formula; space group; functional; result
tetragonal Tm₂Au₂Sn; P4₂/mnm; r²SCAN; "conventional cell volume 445.6 Å³; number of formula units Z 4"
ZrMoSi; I4/mmm; PET-OMat-S (machine-learned potential); "conventional cell volume (12 atoms) 207.0 Å³; volume per atom 17.25 Å³"
orthorhombic Sr₂CdSb₂; Cmc2₁; r²SCAN; "conventional cell volume 682.0 Å³; number of atoms in the cell 20"
hexagonal AuRhSe₂; P6₃/mmc; r²SCAN; conventional cell volume (Z = 2) 176.0 Å³
trigonal KY₂PS₂; P3̄m1; r²SCAN; "conventional cell volume 149.5 Å³; number of atoms in the cell 6; volume per atom 24.92 Å³"
KNa3H4; Pm-3m; PBE; "conventional cell volume 134.3 Å³; number of formula units Z 1; volume per atom 16.79 Å³"
NbRhCu4; F-43m; MACE-MPA-0 (machine-learned potential); conventional cell volume (24 atoms) 312.8 Å³
orthorhombic Zr₂AuO; Cmcm; r²SCAN; "conventional cell volume 255.7 Å³; number of atoms in the cell 16; volume per atom 15.98 Å³"